V2(PO4)2F3 (I4mm, #107) by r²SCAN+U -> net magnetisation 1.00 μB per formula unit
Ba2MgC6O6N6 (R-3, #148) by r²SCAN -> net magnetisation 0.00 μB per formula unit
Ba2LaPt (P4/nmm, #129) by r²SCAN+rVV10 (remark: the magnetic order is undecided) -> net magnetisation 0.13 μB per formula unit
Co5Al3 (P3m1, #156) by HSE06 (remark: another spin order may be lower) -> net magnetisation 8.93 μB per formula unit
RbSrBiF6 (Cm, #8) by r²SCAN+U -> net magnetisation 0.00 μB per formula unit